{"compound": "O₁₀Pa₄Sr", "space_group": "I4/mmm, No. 139", "method": "HSE06 hybrid DFT", "largest unsigned sphere-projected magnetic moment among protactinium sites [μB]": 0.66}
{"compound": "BiCoIrO₆", "space_group": "P4₂nm, No. 102", "method": "HSE06 hybrid DFT", "largest unsigned sphere-projected magnetic moment among cobalt sites [μB]": 2.58, "largest unsigned sphere-projected magnetic moment among iridium sites [μB]": 0.85, "largest unsigned sphere-projected magnetic moment among oxygen sites [μB]": 0.12}